Simulation summary

revTPSS predicts that SrVSbO6 in No. 2 (P-1 order with 33% unlike pairs) (remark: doubtful: it includes the strain energy of another functional's geometry) has a formation enthalpy of -2.18 eV atom⁻¹.
PET-OMat-S (machine-learned potential) predicts that Co4Ni5Pt in Amm2 has a V/N of 11.4 A^3/atom.